HfTiZr6Pd4 in I4mm by TM => unit-cell volume 460.4 Å³, number of formula units Z 2, volume per atom 19.18 Å³
CaPdAl in Cmcm by r2SCAN meta-GGA => unit-cell volume 247.4 Å³, number of formula units Z 4, volume per atom 20.62 Å³
ZnPbAl in P4mm by DFT (PBEsol) => unit-cell volume (Z = 1) 66.20 Å³
VPt7Ge2 in I4/mmm by MACE-MPA-0 (machine-learned potential) => unit-cell volume (20 atoms) 323.0 Å³, volume per atom 16.15 Å³
Hg₂Cd in I4/mmm by CHGNet 0.3.0 (machine-learned potential) => unit-cell volume (Z = 2) 154.8 Å³
magnesium oxide by DFT-LDA => unit-cell volume (8 atoms) 73.80 Å³
Si₅C₄Ge in P1 by DFT (PBE) => unit-cell volume 125.5 Å³, number of atoms in the cell 10
Ag₂ZrTeO₆ in R-3 by r2SCAN meta-GGA => unit-cell volume (hexagonal axes) 369.0 Å³, number of atoms in the cell 30, volume per atom 12.30 Å³
NbVNi₆ in Pmm2 by r2SCAN meta-GGA => unit-cell volume (8 atoms) 91.76 Å³
WRh₈ in I4/mmm by PET-OMAD-S (machine-learned potential) => unit-cell volume (18 atoms) 246.3 Å³, volume per atom 13.68 Å³
Sn2GeTe3 in P-3m1 by DFT (PBEsol) => unit-cell volume (Z = 1) 174.5 Å³
Pb₄STe₂Se in C2/m by HSE06 hybrid DFT => unit-cell volume (16 atoms) 497.2 Å³, volume per atom 31.07 Å³
MnIn in Pm-3m by r2SCAN meta-GGA (remark: not the ground state) => unit-cell volume 36.21 Å³, number of atoms in the cell 2
potassium hexafluorotantalate in Fm-3m by MS-B86bl => unit-cell volume (32 atoms) 819.4 Å³
CaCo₂SiSb in I4mm by r2SCAN meta-GGA => unit-cell volume (Z = 2) 170.2 Å³, volume per atom 17.02 Å³
ScTiCo₄ in F-43m by DFT (PBEsol) => unit-cell volume (24 atoms) 293.7 Å³
La₄Pd₃Li in Pmm2 by PET-OMAD-S (machine-learned potential) => unit-cell volume (8 atoms) 201.4 Å³
SnHfGeSiO8 in Pm by DFT (PBEsol) => unit-cell volume (12 atoms) 125.1 Å³
In₈N₃As₄Sb in P3m1 by DFT (PBEsol) => unit-cell volume (Z = 1) 379.1 Å³
CoPt₆In in P4/mmm by MACE-MPA-0 (machine-learned potential) (remark: not the ground state) => unit-cell volume (8 atoms) 125.1 Å³
Lu2C in P-3m1 by PET-OMat-S (machine-learned potential) => unit-cell volume (3 atoms) 63.06 Å³
zirconium silicate in P-4m2 by MACE-MPA-0 (machine-learned potential) => unit-cell volume (6 atoms) 63.75 Å³
MgPd3Ag2 in P-3m1 by HSE06 hybrid DFT => unit-cell volume (Z = 1) 96.63 Å³
La₂CoHfO₆ in P2₁/c by r2SCAN+U => unit-cell volume 265.2 Å³, number of atoms in the cell 20
K₂Cu₂HfSe₄ in C2/m by r2SCAN meta-GGA => unit-cell volume (Z = 2) 417.6 Å³
LiNdCo₂₆Ni₁₄InAl₃B₁₂ in R3m by r2SCAN meta-GGA => unit-cell volume (hexagonal axes) 1747 Å³, number of atoms in the cell 174, volume per atom 10.04 Å³
lithium magnesium borate in P-1 by r2SCAN meta-GGA => unit-cell volume 113.9 Å³, number of formula units Z 2
EuLi₄P₃ in P4/mmm by optPBE-vdW => unit-cell volume 137.8 Å³, number of atoms in the cell 8
MgHgSe2 in I-42d by r2SCAN+rVV10 => unit-cell volume (16 atoms) 438.9 Å³, volume per atom 27.43 Å³
Cd₂Sn₇ in P-43m by r2SCAN+rVV10 => unit-cell volume (9 atoms) 292.9 Å³, volume per atom 32.55 Å³
ZrPdAl2 in Cmcm by PET-OMat-S (machine-learned potential) => unit-cell volume (16 atoms) 276.9 Å³
FeB-type titanium monoboride by HSE06 hybrid DFT => unit-cell volume 83.58 Å³, number of formula units Z 4